Computed values

BiFePd6 (space group Fm-3m, cubic) by r2SCAN meta-GGA => conventional cell volume (32 atoms) 505.6 Å³
Cs2Pd2S4W (space group C222, orthorhombic) by r2SCAN+rVV10 => conventional cell volume 452.0 Å³, number of formula units Z 2